formula	symmetry	theory	result
Co5Fe3(PO4)6	P-1	r2SCAN+U	cell volume V 409.6 Å³; number of formula units Z 1
B2 NiAl	Pm-3m	PBEsol	cell volume V 23.45 Å³; number of formula units Z 1; volume per atom 11.72 Å³
zinc-blende CdO	-	PBE+D3(BJ)	cell volume V (Z = 4) 133.6 Å³; volume per atom 16.70 Å³
triclinic Al31VTe18S30	P1	r2SCAN	cell volume V 2110 Å³; number of atoms in the cell 80